Computed values

AlIn₂Sc (space group P4/mmm) by rVV10 -> unit cell volume (4 atoms) 85.99 Å³